hexagonal Ti2PtCuAl2 in P-6m2 by HSEsol+SOC -> unit-cell volume (6 atoms) 87.65 Å³